Simulation summary

According to r²SCAN+SOC, n-type conduction in Li$_6$TeO$_6$ in R$\bar{3}$, No. 148 has a Seebeck coefficient at 600 K (doping 1e+18 per cm³) of -518 μV/K, a Seebeck coefficient at 600 K (doping 1e+19 per cm³) of -322 μV/K and a Seebeck coefficient at 600 K (doping 1e+20 per cm³) of -143 μV/K. At the r2SCAN level, N in place of Ge or Si at the interface of CoSi2(001) on Si0.5Ge0.5(001) (0.81×10¹⁴ per cm²) (remark: another sort of site lies lower; an idealized interface; this method failed its lab check) shows a shift of the electron barrier (doped less clean) of 0.01 eV. According to r2SCAN, the N$_\text{P}$ defect in a sheet of P$_2$WO$_8$ (site fraction 1/6) has a lattice constant a of 5.100 Å, a height between the outermost atoms of 6.454 Å, a mean distance from the doped site to its 4 nearest neighbours of 1.399 Å and a change in area per atom of -1.414 %. At the r²SCAN+rVV10 level, cubic Nb$_3$Sn(110) on a W(110) (Im$\bar{3}$m) substrate shows a work of separation of 5.24 J/m², a shortest distance across of 2.56 Å and a contact potential of -1.36 eV. At the r²SCAN+rVV10 level, BaAu2Br8 in I422 shows a field gradient Vzz (Ba) of 4.66 ×10²¹ V/m², a field gradient's asymmetry (Ba) of 0.00, a quadrupole coupling size (Ba) of 26.6 MHz, a highest NQR line (Ba) of 13.3 MHz, a field gradient Vzz (Br) of 59.6 ×10²¹ V/m² and a field gradient's asymmetry (Br) of 0.21. According to r²SCAN+rVV10 and r²SCAN, BiYSe$_3$ in P2$_1$/m, No. 11 has a hole Frohlich coupling of 1.88 and a hole polaron binding of 40 meV. At the Boltzmann equation in the hybrid HSE06 level, carlfriesite (CaTe$_3$O$_8$) (temperature: 300) shows a mean lattice thermal conductivity at 300 K by the Boltzmann equation in HSE06 of 4.08 W/(m K), a lattice thermal conductivity in its worst direction at 300 K by the Boltzmann equation in HSE06 of 2.63 W/(m K), a ratio of the best direction's lattice thermal conductivity to the worst's at 300 K by the Boltzmann equation in HSE06 of 2.29, a mean width of the phonons, as a share of their frequency, at 300 K by the Boltzmann equation in HSE06 of 1.70 % and a share of the lattice thermal conductivity that is tunnelling between modes at 300 K by the Boltzmann equation in HSE06 of 9.13 %. According to r²SCAN+rVV10, AgTe5 in Cmcm has a formation energy of 0.00 eV per atom. According to r2SCAN, Al$_3$IrMg$_2$ in R$\bar{3}$m, No. 166 has a density of states within about 0.2 eV of the Fermi level of 0.322 states/eV per atom, a Drude plasma energy (mean over directions) of 4.693 eV, a Drude plasma energy (in the basal plane) of 4.609 eV, a Drude plasma energy (along c) of 4.857 eV, a resistivity times mean free path, ρλ (mean over directions) of 16.24 10⁻¹⁶ Ω m² and a resistivity times mean free path, ρλ (in the basal plane) of 16.70 10⁻¹⁶ Ω m². At the r2SCAN level, Bi$_3$Pd$_{12}$Ca in P4/mmm, No. 123 shows a field gradient Vzz (Ca) of 0.73 ×10²¹ V/m², a field gradient's asymmetry (Ca) of 0.00, a quadrupole coupling size (Ca) of 0.724 MHz and a highest NQR line (Ca) of 0.155 MHz. At the r2SCAN level, SrO$_2$H$_2$ in Pnma, No. 62 shows a mean electron effective mass of 0.48 electron masses. At the HSE06 level, FrCsMnF5 in Pmmm (on the lattice of FrRbMnF5) shows a hole mass (harmonic mean over directions) of 2.639 m_e, a shear modulus (Hill average) of 13.38 GPa, a Young's modulus (Hill average) of 34.57 GPa, a largest spin moment on one atom of 3.458 μB, a Poisson's ratio (Hill average) of 0.292 and a longitudinal speed of sound in a polycrystal of 3.055 km/s.